Simulation summary

## β-AlIn0.25Ga0.75O3/β-Al0.25In0.25Ga1.5O3 heterojunction grown on β-Ga2O3(−201)
a dielectric-dependent hybrid with spin–orbit coupling results
remark: this method failed a lab check: barrier for holes
valence band discontinuity ΔE_v (positive if higher in β-AlIn0.25Ga0.75O3): -0.193 eV

## trigonal SiO2(01-11) on AlInP2(100) [zincblende (110)]
r²SCAN+rVV10 results
shortest film–substrate distance: 1.68 Å

## Al2GaAg5 (space group Pbam, orthorhombic)
r2SCAN results
ε_1 at 633 nm: -17
ε″(633 nm): 18

## BaTiSi3O9 (space group P-6c2), Si and Ti on each other's sites, charge: 0
r2SCAN results
swap energy ΔE_swap for two nearby atoms: 1.42 eV